{"compound": "NbZn2Mg", "space_group": "P4/mmm", "method": "optB86b-vdW", "unit cell volume (Z = 1) [Å³]": 64.39}
{"compound": "Mg2GaGe", "space_group": "C2", "method": "r²SCAN", "unit cell volume [Å³]": 157.5, "number of formula units Z": 2}